PET-MAD-S 1.6 (machine-learned potential) run on monoclinic AgZn4 (No. 12) finished: volume of the unit cell (Z = 2) = 148.3 Å³, volume per atom = 14.83 Å³
r2SCAN run on BeGa2O4 (Pnma) finished: volume of the unit cell = 252.3 Å³, number of atoms in the cell = 28
r2SCAN+U run on Ba3Cu2O5 (Cmcm) finished: unit-cell volume = 676.0 Å³, number of atoms in the cell = 40
MACE-MPA-0 (machine-learned potential) run on CaCdAlSi2 (P3m1) finished: cell volume = 113.1 Å³, number of formula units Z = 1
r2SCAN run on tetragonal VRhPd6 (No. 123) finished: cell volume (Z = 1) = 117.0 Å³
PBEsol run on FrSm63 (Fm-3m) finished: unit cell volume (Z = 4) = 8192 Å³, volume per atom = 32.00 Å³
HSE06 run on Mg2GaBiO6 (R3) finished: unit cell volume (hexagonal axes, Z = 3) = 325.8 Å³
GFN1-xTB (tight binding) run on Ag2ZnI4 (P-42m) finished: unit cell volume = 260.1 Å³, number of formula units Z = 1
HISS run on tetragonal Zr3NbN4 (No. 139) finished: cell volume = 183.3 Å³, number of formula units Z = 2
PBEsol run on RuRh3Al4 (Im-3m) finished: unit cell volume = 209.5 Å³, number of formula units Z = 2
HSE06 run on orthorhombic In3GaPSb3 (No. 38) finished: unit cell volume (16 atoms) = 498.5 Å³
PET-OMAD-S (machine-learned potential) run on hexagonal C40 titanium disilicide finished: conventional cell volume = 124.1 Å³, number of atoms in the cell = 9, volume per atom = 13.79 Å³
MACE-MPA-0 (machine-learned potential) run on cubic Ir3GaC (No. 221) finished: unit cell volume (5 atoms) = 67.15 Å³
PBE+D3(BJ) run on Sc2Bi2AsCl (P3m1) finished: cell volume V (12 atoms) = 302.0 Å³
r2SCAN run on tetragonal Ca2Bi (No. 139) finished: unit-cell volume = 396.5 Å³, number of formula units Z = 4
r2SCAN+rVV10 run on Tl2BrCl (Fm-3m) finished: unit cell volume (16 atoms) = 464.8 Å³